DFT results

## WSi-terminated W5Si3(110)–Zn(0001) interface
r2SCAN+rVV10 results
work of interfacial separation per unit area: 2.85 J/m²
adhesion energy Wad (capped at twice the metal's surface energy): 1.15 J/m²
contact angle θ: 0 degrees
interfacial distance: 2.00 Å